Computed values

Q: What does DFT-r2SCAN give for H1 N1 Zr1 (P-62m, no. 189)?
A: The volume of the unit cell is 81.72 Å³ and the number of atoms in the cell is 9.

Q: What does BEEF-vdW give for Cd3 P3 S2 Sc3 Se1 (Cm, no. 8)?
A: The volume of the unit cell (Z = 2) is 646.4 Å³.

Q: What does DFT-HSE06 give for C2 Fe4 Ge1 Sc2 Si1 (Amm2, no. 38)?
A: The volume of the unit cell is 240.6 Å³ and the number of atoms in the cell is 20.

Task: estimate the DFT-PBE result for YLuO3 (P3m1).
Answer: volume of the unit cell (Z = 1) 65.59 Å³

Task: estimate the DFT-r2SCAN result for BaAuZn2Si (I4mm).
Answer: volume of the unit cell 213.8 Å³, number of formula units Z 2 and volume per atom 21.38 Å³

Task: estimate the PET-OMat-S+D3(BJ) (machine-learned potential) result for C7 Pb1 Si4 (P-6, no. 174).
Answer: volume of the unit cell (Z = 1) 156.0 Å³

Q: What does DFT-r2SCAN give for H1 Nb1 O6 W1 (P1, no. 1)?
A: The volume of the unit cell (Z = 1) is 113.0 Å³ and the volume per atom is 12.56 Å³.

Q: What does vdW-DF2 give for Ge1 K2 Mg1 S3 Se1 (Cm, no. 8)?
A: The volume of the unit cell is 427.8 Å³ and the number of formula units Z is 2.

Q: What does DFT-r2SCAN give for Cl5 Li4 Na1 (C2/m, no. 12)?
A: The volume of the unit cell is 356.6 Å³ and the number of formula units Z is 2.

Q: What does DFT-HSE06 give for As2 In7 Sb5 (R3m, no. 160)?
A: The volume of the unit cell (hexagonal axes) is 1393 Å³ and the number of formula units Z is 3.

Task: estimate the PET-OMAD-S (machine-learned potential) result for N1 Ta2 Zr1 (P4/nmm, no. 129).
Answer: volume of the unit cell (Z = 2) 120.2 Å³

Task: estimate the DFT-r2SCAN result for B4 Sn1 Ti3 (R-3m, no. 166).
Answer: volume of the unit cell (hexagonal axes) 269.3 Å³ and number of formula units Z 3

Q: What does DFT-r2SCAN give for Mg3 O6 Os1 (R-3, no. 148)?
A: The volume of the unit cell (hexagonal axes) is 648.0 Å³ and the number of atoms in the cell is 60.

Task: estimate the DFT-HSE06 result for As1 P1 Sr2 Zn1 (P21/m, no. 11).
Answer: volume of the unit cell 280.9 Å³, number of formula units Z 2 and volume per atom 28.09 Å³

Q: What does DFT-r2SCAN give for Si1 Ti4 (P-1, no. 2)?
A: The volume of the unit cell (10 atoms) is 164.0 Å³.

Q: What does DFT (LDA) give for S3 Se1 Zn4 (Cm, no. 8)?
A: The volume of the unit cell is 311.4 Å³, the number of formula units Z is 2 and the volume per atom is 19.46 Å³.

Q: What does DFT-HSE06 give for MgCu2SiTe3S (Pc)?
A: The volume of the unit cell is 407.1 Å³ and the number of formula units Z is 2.

Task: estimate the DFT-r2SCAN result for Ta4N5 (I4/m).
Answer: volume of the unit cell (18 atoms) 200.9 Å³

Task: estimate the DFT-r2SCAN result for HfTa3Mn4 (P4/mmm).
Answer: volume of the unit cell (8 atoms) 115.5 Å³ and volume per atom 14.44 Å³

Q: What does PET-OMat-S (machine-learned potential) give for Fe5 Si1 (P4/mmm, no. 123)?
A: The volume of the unit cell is 67.01 Å³, the number of formula units Z is 1 and the volume per atom is 11.17 Å³.

Task: estimate the DFT-r2SCAN result for As1 Ge1 Ti1 (I4mm, no. 107).
Answer: volume of the unit cell (Z = 2) 96.06 Å³

Q: What does DFT-PBE give for PbSiGe2 (R3m)?
A: The volume of the unit cell (hexagonal axes, 12 atoms) is 327.4 Å³ and the volume per atom is 27.28 Å³.

Q: What does DFT-HSE06 give for Mg2 O8 Rh1 Ta1 Ti1 (C2, no. 5)?
A: The volume of the unit cell (Z = 2) is 293.8 Å³.

Task: estimate the r2SCAN+SOC result for Al12 Au1 Pt1 Sr2 (I4/mmm, no. 139).
Answer: volume of the unit cell (Z = 2) 644.7 Å³